Computed values

Compound; Space group; Method; Result
NaAg3Cl4; P-43m; GFN1-xTB (tight binding); "unit cell volume (Z = 1) 214.7 Å³; volume per atom 26.83 Å³"
Mg₂Al₂S₃Te₂; P3̄m1, #164; r2SCAN+D3(BJ); unit cell volume (Z = 1) 214.6 Å³
LaSn; P2₁/m, #11; SevenNet-l3i5 (machine-learned potential); "unit cell volume (Z = 2) 129.8 Å³; volume per atom 32.46 Å³"
CeRuAsO; P4/nmm; r²SCAN; "unit cell volume 137.4 Å³; number of atoms in the cell 8"
Zn₂STe; I4̄2d, #122; DFT-LDA; unit cell volume (16 atoms) 367.9 Å³
FeB-type lanthanum monosilicide; -; DFT-LDA; "unit cell volume 193.8 Å³; number of formula units Z 4"
CrIn; Fd3̄m, #227; r2SCAN+rVV10; "unit cell volume 300.3 Å³; number of formula units Z 8"
Th(HF)(HNO₃)₁₅(XeF₂)₁₄(NO₃)XeF₃; Cm, #8; r2SCAN+D4; "unit cell volume 3704 Å³; number of atoms in the cell 256"
Pb₃Si₅; Pmm2, #25; GGA-PBEsol; unit cell volume (8 atoms) 212.5 Å³
Pt₂CuAl₄; R3̄m, #166; GAM; unit cell volume (hexagonal axes, 21 atoms) 326.2 Å³
B1 silver bromide; -; r²SCAN; unit cell volume (Z = 4) 193.6 Å³
RbLiSi2O5; P21/c; r²SCAN; unit cell volume (36 atoms) 490.7 Å³
potassium calcium bromide; R3̄, #148; PET-OMat-S+D3(BJ) (machine-learned potential); unit cell volume (hexagonal axes, Z = 6) 1060 Å³
Cs2KCoF6; Immm; r2SCAN+U; "unit cell volume 364.6 Å³; number of atoms in the cell 20"
Co2Al2Si; P-4c2; GGA-PBE; "unit cell volume (20 atoms) 255.2 Å³; volume per atom 12.76 Å³"
NaLiSe; Pnma; r2SCANh; "unit cell volume 233.0 Å³; number of atoms in the cell 12"